B4CoMn7 (Amm2) | DFT (PBEsol) (remark: doubtful) | density: 7.903 g/cm³ | mean distance to the nearest neighbour: 2.091 Å | lattice constant a: 7.036 Å | lattice constant b: 4.093 Å | lattice constant c: 7.103 Å | mean distance from the Mn site to its 15 nearest neighbours: 2.444 Å
α-O6P2Zn | r2SCAN+rVV10 | density: 3.68 g/cm³ | energy above competing phases: -43 meV/atom | cohesive energy: 5.14 eV/atom; vs experimental value: O6P2Zn (amorphous): density 2.88 g/cm³ (melt-quenched glass)
AsCdGaS (R3m) | DFT (r2SCAN) | density: 5.02 g/cm³ | energy above competing phases: 12 meV/atom | cohesive energy: 3.04 eV/atom
Bi3TeY4 (I4/mmm) | r2SCAN+rVV10 | density: 7.51 g/cm³ | energy above competing phases: -3 meV/atom | cohesive energy: 4.70 eV/atom | states at Fermi level: 0.25 per eV per atom